DFT results

formula  symmetry  case  method  remark  result
scheelite LuNbO₄  -  Nb_Lu center  r2SCAN with HSE06 band edges  further charges may be stable  unpaired electrons (charge +2) 0.00; unpaired electrons (charge +1) 1; unpaired electrons (charge 0) 2
O26 Si4 Sr3 Ta6  P6̄2m  V_Si center  r2SCAN with HSE06 band edges  -  unpaired electrons (charge -4) 0.00
B-Ta₂O₅  -  Ru_Ta center  r2SCAN with HSE06 band edges  further charges may be stable  unpaired electrons (charge +3) 0.00; unpaired electrons (charge +2) 1; unpaired electrons (charge +1) 2; unpaired electrons (charge 0) 3; unpaired electrons (charge -1) 2; unpaired electrons (charge -2) 1
Cu1 Ge1 P1 S1  R3m  Cu_Ge center  r2SCAN with HSE06 band edges  further charges may be stable  unpaired electrons (charge -1) 0.00; unpaired electrons (charge -2) 1; unpaired electrons (charge -3) 0.00
Ba1 C2 Ca1 O6  P2₁/m  Cl_O center, Wyck. 2e, frac. coords [0.64, 0.25, 0.51]  r2SCAN with HSE06 band edges  further charges may be stable  unpaired electrons (charge +1) 0.00; unpaired electrons (charge 0) 1; unpaired electrons (charge -1) 0.00
BiCuS2  Pnma  N on S's site, site 4c at 0.38 0.25 0.68  r2SCAN+rVV10 with HSE06 band edges  further charges may be stable  unpaired electrons (charge 0) 1; unpaired electrons (charge -1) 0.00
4H-SiC  P6₃mc  Coᵢ center  r2SCAN with HSE06 band edges  -  unpaired electrons (charge +3) 0.00; unpaired electrons (charge +2) 1; unpaired electrons (charge +1) 2; unpaired electrons (charge 0) 1; unpaired electrons (charge -1) 0.00
Ge1 O6 Sr1 Te1  P312  Li_Sr center  r2SCAN with HSE06 band edges  further charges may be stable  unpaired electrons (charge +1) 0.00; unpaired electrons (charge 0) 1; unpaired electrons (charge -1) 0.00
ordered Ba₀.₅Sr₀.₅O  R3̄m  V_Sr center  r2SCAN with HSE06 band edges  further charges may be stable  unpaired electrons (charge 0) 0.00; unpaired electrons (charge -1) 1; unpaired electrons (charge -2) 0.00
Ba1 Bi1 F1 Mg1  P4/nmm  Co_Mg center  r2SCAN+rVV10 with HSE06 band edges  -  unpaired electrons (charge 0) 3; unpaired electrons (charge -1) 2
cubic Sc₂O₃  Ia3̄  Mgᵢ center  r2SCAN with HSE06 band edges  further charges may be stable  unpaired electrons (charge +2) 0.00; unpaired electrons (charge +1) 1; unpaired electrons (charge 0) 0.00
O5 S1 Sn2  P4̄2₁c  Cuᵢ center  r2SCAN with HSE06 band edges  further charges may be stable  unpaired electrons (charge +2) 1; unpaired electrons (charge +1) 0.00; unpaired electrons (charge -1) 0.00
Ba2SiSe4  P21/m  Al on Si's site  r2SCAN+rVV10 with HSE06 band edges  further charges may be stable  unpaired electrons (charge 0) 1; unpaired electrons (charge -1) 0.00
Be1 Cu1 Ga1 Se3  Cm  V_Ga center  r2SCAN with HSE06 band edges  further charges may be stable  unpaired electrons (charge -2) 1; unpaired electrons (charge -3) 0.00
Hg1 S3 Zn2  Fdd2  Sᵢ center  r2SCAN with HSE06 band edges  -  unpaired electrons (charge +2) 0.00; unpaired electrons (charge +1) 1; unpaired electrons (charge 0) 0.00
ordered Ga₀.₂₅Al₁.₇₅O₃  R3̄  Mg_Al center, crystallographic site 18f, atomic coordinates (0.0, 0.5, 0.15)  r2SCAN with HSE06 band edges  further charges may be stable  unpaired electrons (charge 0) 1; unpaired electrons (charge -1) 0.00